Calculated properties

Ni₆In₂C in Fm3̄m, no. 225 / HSE / lowest optical phonon at the zone centre (negative if imaginary) 93.22 cm⁻¹
Ca₃AlP₃ in Cmce, no. 64 / r²SCAN / electrons per atom (filled shells, Al 3p) 2.0 / electrons per atom (filled shells, P 3p) 4.7 / band centre from the valence band top (filled shells, P 3p) -1.52 eV
Rb₂ZnSn in Cmcm, no. 63, tin-119 Mössbauer spectra / r²SCAN / isomer shift against CaSnO3 or SnO2 (Sn) 1.99 mm/s / quadrupole splitting (Sn) -0.13 mm/s / field gradient Vzz (Sn) 1.51 ×10²¹ V/m² / field gradient's asymmetry (Sn) 0.47
M'-type lutetium tantalate, -0.75% biaxial strain in the (010) plane / SCAN / hole mass (harmonic mean over directions) 2.073 m_e
La₂Nb₃Si₄ in P2₁/c, no. 14 / r²SCAN / elastic constant (C46) 1.5 GPa
ScPtAlSi in Cmc2₁, no. 36 / r²SCAN / quadrupole coupling size (Al) 5.29 MHz / highest NQR line (Al) 1.57 MHz / field gradient Vzz (Si) 0.90 ×10²¹ V/m²
Sr₂AlOsO₆ in Fm3̄m, no. 225 / r²SCAN shifted to the HSE06 gap / refractive index at long wavelengths 2.25 / electronic permittivity 5.07 / refractive index at 589 nm 2.47 / onset of direct absorption at 1 per μm 2.73 eV / computed onset above band gap 1.00 eV / onset of direct absorption at 10 per μm 2.82 eV
amorphous Al58B42 oxynitride with 24% N / r²SCAN+rVV10 (remark: a learned potential made the glass) / density 2.779 g/cm³ / Young's modulus 141.310 GPa / mean coordination of the cations 3.874 / mean bond length 1.694 Å / formation energy -2.460 eV/atom
Mn₂TaAl in P4/mmm, no. 123 / r²SCAN / magnetic moment 1.0 μB per atom
Sr₃BeN₂O in P4/mmm, no. 123, (110) surface plane, 5.3 Å film / BEEF-vdW (remark: doubtful: it includes the strain energy of another functional's geometry) / surface energy 0.5 J/m²
Y5Se7 in C2/m / MACE-MPA-0 (machine-learned potential) / volume 26 Å³ per atom
rock salt magnesium oxide, O self-interstitial (Oᵢ) / r²SCAN with HSE06 band edges (remark: further charges may be stable) / unpaired electrons (charge +1) 1 / unpaired electrons (charge 0) 0.00 / unpaired electrons (charge -2) 0.00
CrMo₂S₄ in C2/c, no. 15 / HSE / computed band gap 0.3 eV
amorphous Hf₀.₃₅Al₀.₃₁Si₀.₂₆Zr₀.₀₈Ox / r²SCAN+rVV10 (remark: a learned potential made the glass; this method failed its lab check; its conductivities tend to be low) / Allen-Feldman thermal conductivity (100 K) 0.351 W/(m K) / Allen-Feldman thermal conductivity (150 K) 0.502 W/(m K) / Allen-Feldman thermal conductivity (200 K) 0.616 W/(m K) / Allen-Feldman thermal conductivity (250 K) 0.702 W/(m K) / Allen-Feldman thermal conductivity (400 K) 0.849 W/(m K) / Allen-Feldman thermal conductivity (500 K) 0.899 W/(m K)
MgHg₂CdTe₄ in I4̄2m, no. 121, vacant Mg site (Va_{Mg}) / HSE (remark: further charges may be stable) / transition level above valence band (+2/0) 0.26 eV / transition level below conduction band (+2/0) 0.85 eV / transition level above valence band (0/-2) 0.57 eV / transition level below conduction band (0/-2) 0.55 eV
Rb₂U₂O₇ (rubidium diuranate) in P2₁/c, no. 14 / r²SCAN / nearest neighbours (U–O) 1.86 Å / nearest neighbours (Rb–O) 2.79 Å
Ge2P2S6 in P21/c / r²SCAN / hole mass (at 17° from the normal to the bc plane) 0.69 m_e / hole mass (at 17° from c) 3.2 m_e / hole mass (along b) 3.8 m_e
Na₂UF₆ in Immm, no. 71 / r²SCAN+U / elastic constant (C44) 12.3 GPa / elastic constant (C55) 36.1 GPa / elastic constant (C66) 14.9 GPa
Sr₂Cu₂Al in Immm, no. 71 / HSE12s / volume 26 Å³ per atom
Pt5ZnAs in P4/mmm / r²SCAN / volume 16 Å³ per atom
C₅H₃ClCuN₂O₂ in Pbcm, no. 57 / r²SCAN+rVV10 / mean Bader basin volume (Cu) 9.6 Å³ / mean Bader basin volume (C) 8.4 Å³ / mean Bader basin volume (O) 15.8 Å³ / mean Bader basin volume (N) 12.5 Å³ / mean Bader basin volume (H) 5.7 Å³ / mean Bader basin volume (Cl) 31.9 Å³
MgSiAsP in I2₁2₁2₁, no. 24, Li atom occupying a Mg lattice site (Li_{Mg}), in the growth that favours it most / r²SCAN with HSE06 band edges / formation energy with Fermi level at valence band top (charge +1) 1.45 eV / formation energy with Fermi level at valence band top (charge 0) 1.37 eV / formation energy with Fermi level at valence band top (charge -1) 1.51 eV
La₃CuO₂S₃ in Pnma, no. 62, F atom occupying a S lattice site (F_{S}), site 4c at 0.09 0.25 0.43 / r²SCAN with HSE06 band edges (remark: further charges may be stable) / transition level above valence band (+1/0) 1.79 eV / transition level below conduction band (+1/0) 0.03 eV
CaV₂O₂F₈ in C2/m, no. 12 / r²SCAN+rVV10 / hole density of states mass 11 m_e / effective density of valence states at 300 K 8.9e+20 per cm³ / distance to the next valence band 0.00 eV